PBEsol+SOC gives CrB-type AlHf a Tc (μ* = 0.10) of 0.95 K and a Tc (μ* = 0.16) of 0.21 K.
r²SCAN predicts that Li2AgPb (F-43m) has a Tc (μ* = 0.10) of 0.74 K and a Tc (μ* = 0.16) of 0.19 K.
r²SCAN gives CuPt₂Mg₃Y₃ (P-62m) a Tc (μ* = 0.10) of 0.89 K and a Tc (μ* = 0.16) of 0.19 K.
r²SCAN predicts that TiAu₃Te₄ (P-43m) has a Tc (μ* = 0.10) of 2.6 K and a Tc (μ* = 0.16) of 1.5 K.
r²SCAN predicts that C54 TiGe2 (Fddd) has a Tc (μ* = 0.10) of 0.11 K and a Tc (μ* = 0.16) of 0.00 K.
PBEsol+SOC gives WAl5 (P6322) a Tc (μ* = 0.10) of 0.00 K and a Tc (μ* = 0.16) of 0.00 K.
r²SCAN predicts that HfGeS (P4/nmm) has a Tc (μ* = 0.10) of 0.00 K and a Tc (μ* = 0.16) of 0.00 K.